Crystal	Symmetry	System	Method	Result
CaFeOS	P2_1	+2.4% biaxial strain in the (100) plane, other dimensions held	DFT (PBEsol)	net moment 0.00 μB per atom
AuSr2Zn	Amm2	-	r2SCAN meta-GGA	unscreened plasma energy of free electrons 3.87 eV; least unscreened plasma energy over polarisations 2.95 eV; lowest plasmon 4.25 eV; width of clear window above plasmon 0.00 eV; plasmonic quality −ε1/ε2 at 633 nm 1.3; sunlight absorbed by an opaque piece 33 %
C8H8Cl3N3O4S2	P-1	-	r²SCAN+rVV10	electron density of states mass 13 m_e; effective density of conduction states at 300 K 1.2e+21 per cm³; distance to the next conduction band 0.00 eV; hole mass 20 m_e; hole density of states mass 9.8 m_e; effective density of valence states at 300 K 7.7e+20 per cm³
FeNi4Zn3 (104) surface	P4/mmm	-	r2SCAN meta-GGA	surface energy 1.77 J/m²